Crystal; Space group; Theory; Result
Al7 Fe4 Mn3 Pt6; P4mm; r²SCAN; "density 10.53 g/cm³; energy above competing phases 130 meV/atom; cohesive energy 5.00 eV/atom; states at Fermi level 0.22 per eV per atom"
K2 Nb1 O6 Ru1; Fmm2; r²SCAN; "density 4.59 g/cm³; cohesive energy 5.15 eV/atom"
Ga1 Li1 O6 Si2; C2; r²SCAN; "density 2.90 g/cm³; energy above competing phases 23 meV/atom; cohesive energy 5.78 eV/atom"
Y2PdPt; Fm-3m; r²SCAN; "density 9.38 g/cm³; energy above competing phases 47 meV/atom; cohesive energy 5.61 eV/atom; states at Fermi level 0.54 per eV per atom"